Computed values

| formula | space group | case | functional | remark | result |
|---|---|---|---|---|---|
| trigonal NaAgMnBr₆ | P312 | - | r²SCAN+U+rVV10 | - | magnetization M 0.00 μ_B/atom |
| monoclinic SnPt₃O₈ | C2/m | - | DFT-LDA | - | computed VBM–CBM gap 0.55 eV |
| triclinic Na₄SiO₄ | P1̄ | - | r²SCAN | - | electron effective mass m* 0.49 mₑ |
| monoclinic CrVF₅ | C2/c | - | r²SCAN+U | - | formation enthalpy -2.96 eV atom⁻¹ |
| trigonal Ag₇Au₃Sn | P3m1 | - | HSE | - | computed VBM–CBM gap 0.00 eV |
| ZrSi₂/AlSb (001) interface | - | - | r²SCAN | - | interfacial energy 0.66 J/m^2 |
| Ni (001) bonded to YF₃ (111) (β-YF3 type) | - | - | r²SCAN+rVV10 | this method failed a lab check: a work of adhesion's change between two substrates | interfacial work of separation 0.840 J/m^2; adhesion energy Wad (capped at twice the metal's surface energy) 0.844 J/m^2; wetting angle 135 degrees |
| monoclinic SnPtS₂TeSe | C2/m | uniaxial strain ∥ [010]: +2.4%, transverse dimensions constant | rVV10 | - | minimum optical phonon frequency ω_min at the Γ point (imaginary modes negative) 60.47 cm^-1 |
| In₄Se₃ (100) deposited on Ge₂Sb₂Te₅ (0001) | - | - | r²SCAN+rVV10 | - | interfacial work of separation 0.43 J/m^2; shortest nearest-neighbor distance across the interface 2.91 Å; interface dipole 0.35 eV |
| AuLa on amorphous HfO2 | - | - | r²SCAN with HSE06 band edges | a learned potential made the glass; doubtful | p-type SBH 4.45 eV |
| tetragonal Al₂GeSe | I4̄2d | germanium vacancy defect (VGe) | r²SCAN with HSE06 band edges | further charges may be stable | zero-phonon energy for hole capture at a centre of charge -2 1.07 eV; lattice reorganization energy λ (h⁺ capture, initial q = -2) 0.15 eV; average phonon energy for hole capture in charge state -2 42 meV; ΔEb (classical, nonradiative hole capture, q = -2) 1.45 eV; emission peak energy for radiative hole capture in charge state -2 0.93 eV; FWHM at 300 K of the luminescence from hole capture by a centre of charge -2 0.23 eV |
| monoclinic PtSiS₃ | C2/m | - | rVV10 | - | volume per atom 21.4 Å3/atom |
| monoclinic Zr₂MnCoSi₂ | P2₁/m | - | r²SCAN | - | shear modulus μ 98 GPa; Young's modulus 239 GPa |
| orthorhombic YRhSi₃ | Cmmm | - | r²SCAN | - | 400–700 nm absorption cross section per volume of a sphere in water in the small-particle limit 14 μm²/μm³; 700–1350 nm absorption cross section per volume of a sphere in water in the small-particle limit 7.9 μm²/μm³ |
| monoclinic Ca₄MgRh | C2/c | (001)-oriented surface, outermost layer Ca, subsurface Ca and, on the other side, outermost layer Ca, subsurface MgRh | r²SCAN | - | average surface energy of the two slab faces 0.70 J/m^2; average tensile surface stress (τ11 + τ22)/2 0.4 N/m |
| tetragonal CaFeNiSi₂ | I4̄m2 | - | r²SCAN | - | compression modulus 97 GPa |
| ScTiCu4Ga2 | P4/mmm | (100) surface, ending in TiCu2Ga over ScCu2Ga | r²SCAN | - | WF 4.61 eV |
| monoclinic InGaZnO₄ | P2/m | oxygen vacancy defect adjacent to a zinc vacancy defect (VO–VZn), modeled as an ordered alloy | r²SCAN | - | binding energy of the complex (Vac_{O}²⁺ + Vac_{Zn}²⁻ ⇌ (Vac_{O}-Vac_{Zn})⁰, positive = bound) 2.06 eV |
| monoclinic PdSeO₃ | P2₁/m | chlorine-on-oxygen substitution (ClO), Wyckoff 4f, x = 0.3, y = 0.54, z = 0.29, chemical potentials from the competing phases the host would decompose into | r²SCAN+rVV10 with HSE06 band edges | further charges may be stable | formation energy at the VBM for charge state +1 0.82 eV; formation energy at the VBM for charge state 0 2.00 eV |
| rhombohedral Sr₆YSc(BO₃)₆ | R3̄ | 300 K | r²SCAN | - | lattice thermal conductivity κL 1.6 W/(m·K); phonon thermal conductivity of the isotopically pure crystal 1.6 W/(m·K); lattice thermal conductivity at a crystallite size of 100 nm 1.4 W/(m·K); lattice thermal diffusivity (D_lat) 0.73 mm²/s; CV 2.25 MJ/(m³ K); heat-capacity-weighted anharmonic linewidth-to-frequency ratio in percent 3.1 |
| TiGe5 | I4/mcm | - | r²SCAN | - | volume per atom 18.6 Å3/atom |
| orthorhombic ZrTi₂Ru₃ | Cmmm | - | r²SCAN | - | shear modulus μ 105 GPa; Young's modulus 270 GPa |
| triclinic RhB₁₂S₁₁O₅₄ | P1 | - | r²SCAN+rVV10 | - | formation enthalpy -1.71 eV atom⁻¹ |
| Ag2HfF6 | P-62m | holes | r²SCAN with spin–orbit coupling | The holes are so heavy that they may hop rather than move in bands, which the calculation assumes | S (900 K, doping 1e+18 cm⁻³) 926 μV/K; S (900 K, doping 1e+19 cm⁻³) 728 μV/K; S (900 K, doping 1e+20 cm⁻³) 530 μV/K; S (900 K, doping 1e+21 cm⁻³) 333 μV/K |